Simulation summary

Mn3B4 (Immm) by PBE -> enthalpy of formation -0.40 eV/atom [expt.: formation enthalpy = -0.35 eV/atom (orthorhombic, 298 K)]
Ti2OsPdSb2 (I-42d) by r2SCAN -> enthalpy of formation -0.65 eV/atom